{"formula": "2H-MoSSe", "sg": "P63mc", "case": "sheet, 2 layers", "xc": "PET-OMat-S+D3(BJ) (machine-learned potential)", "cleavage energy [J m-2]": 0.57}
{"formula": "InSbS2Se", "sg": "P21/m, No. 11", "case": "freestanding sheet, layer number N = 1", "xc": "PET-MAD-S 1.6+D3(BJ) (machine-learned potential)", "cleavage energy [J m-2]": 0.53}
{"formula": "ZrS2I2", "sg": "C2/m, No. 12", "case": "freestanding sheet, 2-layer", "xc": "HSE06+D3", "cleavage energy [J m-2]": 0.14}
{"formula": "SnSe (tin monoselenide)", "sg": "P21/m, No. 11", "case": "freestanding sheet, layer number N = 1", "xc": "r²SCAN+rVV10", "remark": "doubtful: the cells may differ in a second way, such as a distortion that only some of them made, so their differences needn't come from the stated change", "cleavage energy [J m-2]": 0.50}